DFT results

At the r2SCAN level, BaCu$_2$As$_2$ [I4/mmm, no. 139] shows a ρ$_{ph}$(300 K) along the best-conducting direction (r2SCAN) of 40.60 μΩ-cm, a ρ$_{max}$/ρ$_{min}$ over crystal directions in r2SCAN of 2.23, a phonon-limited resistivity at 77 K from the Ziman formula (r2SCAN) of 10.77 μΩ-cm, a temperature coefficient of the phonon-limited resistivity at 300 K in r2SCAN of 0.343 % per K, a Drude momentum relaxation time at T = 300 K calculated with r²SCAN of 5.3 fs and a r2SCAN plasma frequency of 4.31 eV.
According to r2SCAN, alpha-Ti$_3$AlC$_2$ has a ρ$_{ph}$(300 K) along the best-conducting direction (r2SCAN) of 12.36 μΩ-cm.